Computed values

compound, space group, system, functional, result
HfTi₂As₂, "P4/mbm, no. 127", -, r2SCAN meta-GGA, Re εr at 633 nm wavelength -0.17; imaginary part of the relative permittivity at 633 nm 21
Sr₂ZnAsP, "Cmc2₁, no. 36", for T = 600 K, r2SCAN+rVV10, a-axis lattice thermal conductivity of a single 100 nm grain 1.1 W/(m·K); lattice thermal conductivity along the b axis within a single 100 nm grain 0.48 W/(m·K); intragranular κ_lat along the c axis (grain size 100 nm) 0.76 W/(m·K)
Rb4Pt2AsP, Amm2, -, r2SCAN+rVV10, As 4p orbital occupancy per atom 4.3; centroid of the occupied As 4p PDOS (EF = 0) -2.03 eV; P 3p orbital occupancy per atom 4.1; centroid of the occupied P 3p PDOS (EF = 0) -2.63 eV
delafossite CuGaO₂, -, -, r2SCAN meta-GGA, mean static relative permittivity εs 9.5; average polar optical phonon energy ħω_po 72 meV; average phonon energy 44 meV